Formula  Symmetry  Functional  Result
Ra2BiO3I  P4/nmm  r²SCAN+rVV10  unit cell volume 346.2 Å³; number of formula units Z 2
Ca$_{2}$SF$_{2}$  P$\bar{3}$m1, #164  r²SCAN  cell volume V (5 atoms) 86.31 Å³; volume per atom 17.26 Å³
Al$_{3}$GaN$_{4}$  P$\bar{4}$3m, #215  PBE+D3(BJ)  unit cell volume (8 atoms) 85.54 Å³
beta-Ga2O3  C2/m  GGA-PBEsol  unit cell volume 210.8 Å³; number of atoms in the cell 20; volume per atom 10.54 Å³